Computed values

formula	space group	functional	result
Zr2AgGa2	P4/mbm	r2SCAN	field gradient Vzz (Zr) -7.00 ×10²¹ V/m²; field gradient's asymmetry (Zr) 0.18; quadrupole coupling size (Zr) 29.8 MHz; highest NQR line (Zr) 8.88 MHz; field gradient Vzz (Ag) -1.92 ×10²¹ V/m²; field gradient's asymmetry (Ag) 0.00
PdBiSb	P2<sub>1</sub>/m	r2SCAN+rVV10	field gradient Vzz (Pd) -1.98 ×10²¹ V/m²; field gradient's asymmetry (Pd) 0.95; quadrupole coupling size (Pd) 31.5 MHz; highest NQR line (Pd) 8.40 MHz; field gradient Vzz (Bi) 5.88 ×10²¹ V/m²; field gradient's asymmetry (Bi) 0.74
BaRu<sub>2</sub>Ga<sub>2</sub>B	P4/mmm	r2SCAN	field gradient Vzz (Ba) -15.1 ×10²¹ V/m²; field gradient's asymmetry (Ba) 0.00; quadrupole coupling size (Ba) 85.9 MHz; highest NQR line (Ba) 43.0 MHz; field gradient Vzz (Ru) 7.54 ×10²¹ V/m²; field gradient's asymmetry (Ru) 0.81
CsCeCl<sub>4</sub>	Cmcm	r2SCAN+U	field gradient Vzz (Cs) 5.39 ×10²¹ V/m²; field gradient's asymmetry (Cs) 0.69; quadrupole coupling size (Cs) 0.447 MHz; highest NQR line (Cs) 0.091 MHz